{"compound": "Ba2MoO5", "space_group": "I4mm", "method": "r2SCAN", "α_e": 8.01, "effective LO phonon energy ħω_LO [meV]": 36}
{"compound": "AlNi14Sb", "space_group": "P4/mmm", "method": "r2SCAN + spin-orbit coupling", "μ₀H_K [T]": 1.1, "magnetic hardness parameter": 1.06, "theoretical maximum energy product [kJ/m³]": 49, "μ₀M_spin [T]": 0.50}
{"compound": "AuLaPdSn2", "space_group": "P4/nmm", "method": "PET-MAD-S 1.6 (machine-learned potential)", "E_form [eV atom⁻¹]": -0.8}
{"compound": "Au3BaCu2", "space_group": "P6/mmm", "method": "HSE06", "frequency of the lowest Γ-point optical mode (negative values denote imaginary frequencies) [1/cm]": 60.27}
{"compound": "AgCO2", "space_group": "P21/c", "system": "holes", "method": "r2SCAN + spin-orbit coupling", "thermopower at 900 K for a doping level of 1e+18 cm⁻³ [μV/K]": 851, "thermopower at 900 K for a doping level of 1e+19 cm⁻³ [μV/K]": 653, "thermopower at 900 K for a doping level of 1e+20 cm⁻³ [μV/K]": 454, "thermopower at 900 K for a doping level of 1e+21 cm⁻³ [μV/K]": 254}
{"compound": "Si38.5Ca2O20.2N39.2 glass", "method": "r2SCAN+rVV10", "remark": "a learned potential made the glass", "density ρ [g/cm^3]": 2.870, "Young's modulus [GPa]": 179, "mean cation coordination number": 4.13, "average bond length [Å]": 1.773, "formation energy per atom [eV atom⁻¹]": -1.64}
{"compound": "wurtzite OZn", "system": "H interstitial next to Zn-site Si", "method": "HSE06", "E_b for Fermi energy at the valence band edge (positive = bound) [eV]": -0.93, "E_b for Fermi energy at mid-gap (positive = bound) [eV]": -0.93, "E_b for Fermi energy at the conduction band edge (positive = bound) [eV]": -0.43, "E_b for neutral pair from neutral constituents (positive = bound) [eV]": -0.43}
{"compound": "Os (0001)/1L-WSSe (S side down) junction", "method": "r2SCAN+rVV10", "W_ad (unrelaxed) [J/m^2]": 1.52, "vertical distance between the monolayer and the surface [Å]": 2.33, "WF of the contact [eV]": 5.36, "vacuum level shift on adding the 2D layer [eV]": -1.44}
{"compound": "Co5PdS8", "space_group": "F-43m", "method": "r2SCAN", "bare intraband plasma frequency ħω_p [eV]": 1.42, "energy of the lowest plasmon mode [eV]": 22.13, "solar absorptivity of the opaque material [%]": 54, "visible light transmittance of a 10 nm film [%]": 31, "⟨ε_2^inter⟩ (800–2500 nm)": 25}
{"compound": "Ba8CuPd3", "space_group": "R-3m", "system": "Pd-site In, site fraction 1/6", "method": "r2SCAN", "D(E) averaged from about 0.4 eV below to about 0.4 eV above E_F [states/eV per atom]": 0.853}
{"compound": "C2N2VW3", "space_group": "R-3m", "system": "lattice parameters set to Ti3VC2N2 values", "method": "PBEsol", "D(E) averaged from about 0.2 eV below to about 0.2 eV above E_F [states/eV per atom]": 0.553}
{"compound": "OSb2Y2", "space_group": "C2/m", "method": "r2SCAN+rVV10", "Re(ε) at 633 nm": 8.5, "absorptive part ε_2 of the complex permittivity for 633 nm light": 9.6}
{"compound": "wurtsalt ZnZrN2", "space_group": "P3m1", "system": "Co on Zr's site, in equilibrium with the phases into which the crystal would decompose", "method": "r2SCAN with HSE06 band edges", "defect formation energy at mid-gap [eV]": 2.91}
{"compound": "S4SnZn2", "space_group": "I-4", "system": "(110) facet", "method": "r2SCAN", "specific surface energy [J/m^2]": 0.6}
{"compound": "Dy2In3NdSe6", "space_group": "C2/m", "method": "r2SCAN+rVV10", "electron effective mass along [100] [m_e]": 0.45, "electron effective mass m_e* along the b direction [m_e]": 0.50, "effective mass of electrons along the ab-plane normal [m_e]": 5.5}
{"compound": "CuAu3 (110)/MgAl2O4 (110) stack", "method": "r2SCAN+rVV10", "remark": "this method failed a lab check: work of separation", "interface separation energy [J/m^2]": 1.28}
{"compound": "Ag8GeTe6", "space_group": "P1", "method": "r2SCAN+rVV10", "EFG tensor eigenvalue V_zz for Ge [×10²¹ V/m²]": -2.57, "electric field gradient asymmetry η at the germanium nucleus": 0.56, "Ge NQCC (absolute value) [MHz]": 12.2, "highest-frequency Ge NQR line [MHz]": 1.98}
{"compound": "Cl2H2Mn", "space_group": "C2/m", "method": "r2SCAN+U+rVV10", "V/N [Å3/atom]": 19}
{"compound": "zircon-type LuVO4", "space_group": "I41/amd", "system": "+2.4% uniaxial strain along [001]", "method": "PBEsol", "frequency of the lowest Γ-point optical mode (negative values denote imaginary frequencies) [1/cm]": 98.03, "relative permittivity ε_r (electronic contribution, averaged over directions)": 4.502, "n_∞ (orientational average)": 2.122, "n_e − n_o": 0.193}
{"compound": "LaCu2O4", "space_group": "C2/c", "method": "GW (G0W0@r2SCAN)", "quasiparticle renormalization factor Z at the VBM": 0.66, "Z_CBM": 0.66}
{"compound": "Ba2P3Zn2", "space_group": "C2/m", "system": "calculated at 300 K", "method": "r2SCAN+rVV10", "phonon thermal conductivity along the a axis [W/m·K]": 1.1, "lattice thermal conductivity along the b axis [W/m·K]": 1.9, "lattice thermal conductivity along the c axis [W/m·K]": 0.86}
{"compound": "MgO4Se", "space_group": "Cmce", "method": "r2SCAN", "maximum phonon wavenumber [1/cm]": 1017, "ω_LO,max at Γ [1/cm]": 1017, "mean vibrational frequency [1/cm]": 408, "Debye temperature θ_D from the average phonon frequency [K]": 783, "widest gap in the phonon density of states [1/cm]": 275, "zero-point energy [meV per atom]": 75.9}
{"compound": "PtSiS", "space_group": "Pca21", "method": "r2SCAN", "mean phonon frequency ⟨ω⟩ for Pt atoms [1/cm]": 142, "mean phonon frequency ⟨ω⟩ for Si atoms [1/cm]": 370, "mean phonon frequency ⟨ω⟩ for S atoms [1/cm]": 313}
{"compound": "TaWZn4", "space_group": "F-43m", "method": "r2SCAN", "EFG tensor eigenvalue V_zz for Ta [×10²¹ V/m²]": 0.00, "EFG tensor eigenvalue V_zz for W [×10²¹ V/m²]": 0.00, "EFG tensor eigenvalue V_zz for Zn [×10²¹ V/m²]": 2.90, "electric field gradient asymmetry η at the zinc nucleus": 0.00, "Zn NQCC (absolute value) [MHz]": 8.56, "highest-frequency Zn NQR line [MHz]": 2.57}